Within r2SCAN+U+rVV10, NiPb₂Cl₆ (space group P2₁/c) is found to have a computed least direct gap of 3.37 eV and a computed band gap with spin-orbit coupling of 3.13 eV.